AlSb (aluminum antimonide), (1 1 0) surface, AlSb-terminated, with AlSb beneath
functional: r²SCAN+rVV10
empty surface state depth below EC: 0.54 eV
isotropic surface stress f (tensile positive): 0.6 N/m